Calculated properties

ordered Ge0.0625Si0.9375C [#111], temperature: 300, carriers: electrons, doping: 19; r²SCAN's bands with HSE06's correction to the gap (without spin-orbit coupling); calculated band gap of the bands used 2.25 eV